First-principles data

Calculations on Ge1 Mn2 Si1 [P2<sub>1</sub>] with DFT-PBE yield a unit-cell volume of 97.99 Å³ and a number of formula units Z of 2.
With PBE+D3(BJ), we obtain for In3 Te4 [R-3m] a unit-cell volume (hexagonal axes, 21 atoms) of 634.7 Å³ and a volume per atom of 30.22 Å³.
With PET-OMAD-S (machine-learned potential), we obtain for B1 La1 N1 Rh1 [P4/nmm] a unit-cell volume of 110.5 Å³, a number of formula units Z of 2 and a volume per atom of 13.82 Å³.
With DFT-r2SCAN, we obtain for Cr1 Ti2 V3 [R-3m] a unit-cell volume (hexagonal axes, Z = 3) of 259.2 Å³ and a volume per atom of 14.40 Å³.
Calculations on Cs2TaOCl5 [I4mm] with DFT-HSE06 yield a unit-cell volume of 571.5 Å³, a number of atoms in the cell of 18 and a volume per atom of 31.75 Å³.
With DFT-r2SCAN, we obtain for Pt1 Te5 [P2/m] a unit-cell volume (6 atoms) of 180.9 Å³ and a volume per atom of 30.15 Å³.
Calculations on Ag1 Au1 Se1 [C2/m] with DFT-r2SCAN yield a unit-cell volume (48 atoms) of 1071 Å³ and a volume per atom of 22.31 Å³.
With SevenNet-0 (machine-learned potential), we obtain for O8 Ti1 Zr3 [Pmm2] a unit-cell volume of 137.2 Å³ and a number of atoms in the cell of 12.